Computed values

## sulvanite-type Cu$_{3}$TaS$_{4}$
GGA-PBEsol results
volume of the conventional unit cell: 160.3 Å³
number of formula units Z: 1
volume per atom: 20.04 Å³

## delta-V2O5 (C2/c)
LAK results
conventional cell volume: 291.7 Å³
number of formula units Z: 4

## orthorhombic Na$_{2}$AgMnCl$_{5}$ (Cmc2$_{1}$)
r2SCAN+U results
unit cell volume: 851.4 Å³
number of formula units Z: 4
volume per atom: 23.65 Å³

## orthorhombic TiWO$_{5}$ (Pmn2$_{1}$)
PET-MAD-S 1.6 (machine-learned potential) results
volume of the conventional unit cell: 183.2 Å³
number of atoms in the cell: 14

## monoclinic Ti$_{3}$CuAl$_{2}$ (P2/m)
SevenNet-l3i5 (machine-learned potential) results
cell volume V: 92.98 Å³
number of atoms in the cell: 6

## triclinic Mo$_{4}$Ag (P$\bar{1}$)
GGA-PBEsol results
unit cell volume: 78.16 Å³
number of atoms in the cell: 5
volume per atom: 15.63 Å³

## K2NiF4-type Ca2GeO4 (I4/mmm)
PET-OMAD-S+D3(BJ) (machine-learned potential) results
volume of the conventional unit cell (Z = 2): 159.0 Å³

## Rb4AsBr3 (P2_1)
r2SCAN+rVV10 results
unit-cell volume: 2464 Å³
number of formula units Z: 8

## monoclinic In$_{3}$Ga$_{3}$P$_{2}$As$_{4}$ (Pm)
MACE-MPA-0 (machine-learned potential) results
unit cell volume (Z = 1): 307.6 Å³
volume per atom: 25.63 Å³

## tetragonal BaCd$_{4}$GeSi$_{2}$ (P4/mmm)
r2SCAN meta-GGA results
conventional cell volume (8 atoms): 188.9 Å³

## tetragonal BeCdSn$_{2}$P$_{4}$ (I$\bar{4}$2m)
HSE06 hybrid DFT results
unit cell volume (Z = 2): 357.3 Å³

## tetragonal AuNiSn$_{4}$ (I$\bar{4}$m2)
SevenNet-l3i5 (machine-learned potential) results
cell volume: 281.7 Å³
number of atoms in the cell: 12
volume per atom: 23.48 Å³